Computed values

With r2SCAN+rVV10, we obtain for CuSO4·H2O [P-1] a valence-band separation E_v1 − E_v2 within the VBM spin channel of 0.08 eV. Calculations on FrNpSe2 [No. 194] with r2SCAN+rVV10 yield a valence-band separation E_v1 − E_v2 within the VBM spin channel of 0.21 eV. With DFT (r2SCAN), we obtain for YMn2S4 [P-1] a valence-band separation E_v1 − E_v2 within the VBM spin channel of 0.00 eV. With r2SCAN+U, we obtain for Ba2Co2AlF11 [P32] a valence-band separation E_v1 − E_v2 within the VBM spin channel of 0.00 eV and an energy offset to the valence-band maximum of the other spin channel of 0.00 eV. Calculations on V5W(PO4)6 [No. 1] with r2SCAN+U yield a valence-band separation E_v1 − E_v2 within the VBM spin channel of 0.01 eV and an energy offset to the valence-band maximum of the other spin channel of 0.43 eV. Calculations on ZnMnGa4S8 [No. 5] with DFT (r2SCAN) yield a valence-band separation E_v1 − E_v2 within the VBM spin channel of 0.07 eV. With DFT (r2SCAN), we obtain for La2AgPtO6 [C2/m] a valence-band separation E_v1 − E_v2 within the VBM spin channel of 0.01 eV. With r2SCAN+rVV10, we obtain for Cs3Ag2NpBr9 [No. 164] a valence-band separation E_v1 − E_v2 within the VBM spin channel of 0.00 eV. With r2SCAN+U, we obtain for Ca3Cr2O7 [No. 139] a valence-band separation E_v1 − E_v2 within the VBM spin channel of 0.07 eV. With r2SCAN+U, we obtain for Li4CoAlO6 [C2] a valence-band separation E_v1 − E_v2 within the VBM spin channel of 0.12 eV. With r2SCAN+U, we obtain for AgFe(SeO4)2 [No. 12] a valence-band separation E_v1 − E_v2 within the VBM spin channel of 0.01 eV. With DFT (r2SCAN), we obtain for AgRuF5 [No. 15] a valence-band separation E_v1 − E_v2 within the VBM spin channel of 0.23 eV. Calculations on Cs2TcIBr5 [No. 107] with r2SCAN+rVV10 yield a valence-band separation E_v1 − E_v2 within the VBM spin channel of 0.00 eV. Calculations on AcCoIrO6 [No. 149] with r2SCAN+U yield a valence-band separation E_v1 − E_v2 within the VBM spin channel of 0.09 eV. Calculations on RbNdMnTe3 [No. 63] with r2SCAN+rVV10 yield a valence-band separation E_v1 − E_v2 within the VBM spin channel of 0.00 eV. With DFT (r2SCAN), we obtain for Li2CuO2 [C2/m] a valence-band separation E_v1 − E_v2 within the VBM spin channel of 0.08 eV.